DFT results

ThAs in Fm-3m, (110) surface, ending in ThAs over ThAs by r²SCAN+rVV10 => out-of-plane displacement of outer thorium atoms (positive away from the slab centre) -0.21 Å, out-of-plane displacement of outer arsenic atoms (positive away from the slab centre) 0.05 Å
CaAgAu2Ga2 in P-3m1, (01-12) surface, outermost layer Au, subsurface Ga by r2SCAN => out-of-plane displacement of outer gold atoms (positive away from the slab centre) -0.62 Å
Ca9Ge3N2 in P-3m1, (0001) surface, ending in Ge over 3 Ca by r2SCAN => out-of-plane displacement of outer germanium atoms (positive away from the slab centre) -0.18 Å
InTeCl in P21/c, (1 0 0) surface, outermost layer TeCl, subsurface In by r²SCAN+rVV10 => out-of-plane displacement of outer tellurium atoms (positive away from the slab centre) -0.07 Å, out-of-plane displacement of outer chlorine atoms (positive away from the slab centre) 0.03 Å
Hf3NbC4 in R-3m, (0001) surface, outermost layer a half-occupied layer of Nb, subsurface C by r2SCAN => out-of-plane displacement of outer niobium atoms (positive away from the slab centre) -0.29 Å
Ga2TaSbO8 in Cmmm, (0 1 0) surface, outermost layer 2 O, subsurface Ga2TaSbO4 by r2SCAN => out-of-plane displacement of outer oxygen atoms (positive away from the slab centre) 0.02 Å
CuMg(SeO4)2 in P21/c, (0 0 1) surface, outermost layer O, subsurface O, Se, O and O by r2SCAN => out-of-plane displacement of outer oxygen atoms (positive away from the slab centre) 0.00 Å
molysite (FeCl3) in R-3, (0001) surface, outermost layer 3 Cl, subsurface 2 Fe by r²SCAN+U+rVV10 => out-of-plane displacement of outer chlorine atoms (positive away from the slab centre) 0.01 Å
pyroxene CaZnGe2O6, (1 1 0) surface, outermost layer GeO2, subsurface O by r2SCAN => out-of-plane displacement of outer germanium atoms (positive away from the slab centre) 0.05 Å
BaB6 in Pm-3m, (110) surface, ending in half a plane of BaB2 over 2 B by r2SCAN => out-of-plane displacement of outer barium atoms (positive away from the slab centre) -0.03 Å, out-of-plane displacement of outer boron atoms (positive away from the slab centre) -0.27 Å
chalcopyrite CdSiP2, (0 0 1) surface, outermost layer a half-occupied layer of P, subsurface CdSi by r2SCAN => out-of-plane displacement of outer phosphorus atoms (positive away from the slab centre) 0.11 Å
Sr(XeF2)3(PF6)2 in C2/m, (0 0 1) surface, outermost layer F, subsurface F (out of Xe2F), F2P, F, F, 2 F, 2 Xe (out of Xe2F), 2 F, Sr and 2 F by r²SCAN+rVV10 => out-of-plane displacement of outer fluorine atoms (positive away from the slab centre) -0.05 Å
MgP4 in P21/c, (0 1 0) surface, outermost layer P, subsurface P by r2SCAN => out-of-plane displacement of outer phosphorus atoms (positive away from the slab centre) -0.89 Å
Y3Cu4Ge4 in Immm, (121) surface, ending in Cu over Ge by r2SCAN => out-of-plane displacement of outer copper atoms (positive away from the slab centre) -0.30 Å
Heusler LuNi2Sn, (1 0 0) surface, outermost layer a half-occupied layer of Ni, subsurface LuSn by r2SCAN => out-of-plane displacement of outer nickel atoms (positive away from the slab centre) -0.39 Å
Y11In6Ge4 in I4/mmm, (0 0 1) surface, outermost layer a half-occupied layer of Ge, subsurface 4 Y by r2SCAN => out-of-plane displacement of outer germanium atoms (positive away from the slab centre) -0.23 Å
BaSi(PO4)2 in C2/m, (1 0 0) surface, outermost layer O, subsurface O by r2SCAN => out-of-plane displacement of outer oxygen atoms (positive away from the slab centre) 0.10 Å
epsilon-Co3N, (0001) surface, outermost layer a half-occupied layer of N, subsurface 3 Co by r2SCAN => out-of-plane displacement of outer nitrogen atoms (positive away from the slab centre) -0.17 Å
Ho2Cu(SO4)2(TeO3)2 in P-1, (0 1 0) surface, outermost layer O, subsurface O and Te by r2SCAN => out-of-plane displacement of outer oxygen atoms (positive away from the slab centre) -0.16 Å
Sr2Bi2O2Se3 in C2/m, (2 0 -1) surface, outermost layer Se, subsurface Bi by r2SCAN => out-of-plane displacement of outer selenium atoms (positive away from the slab centre) -0.13 Å
Sr2Ag(AsO4)2 in C2/m, (0 0 1) surface, outermost layer O, subsurface O and Sr by r2SCAN => out-of-plane displacement of outer oxygen atoms (positive away from the slab centre) -0.06 Å
YIrGa in Pnma, (0 0 1) surface, outermost layer Y, subsurface Ir by r2SCAN => out-of-plane displacement of outer yttrium atoms (positive away from the slab centre) -0.11 Å
Mg3Au in P63/mmc, (10-10) surface, outermost layer a half-occupied layer of Mg, subsurface Mg2Au by r2SCAN => out-of-plane displacement of outer magnesium atoms (positive away from the slab centre) -0.14 Å
CaAgPO4 in Cmcm, (0 1 0) surface, outermost layer a half-occupied layer of O, subsurface Ag by r2SCAN => out-of-plane displacement of outer oxygen atoms (positive away from the slab centre) -0.20 Å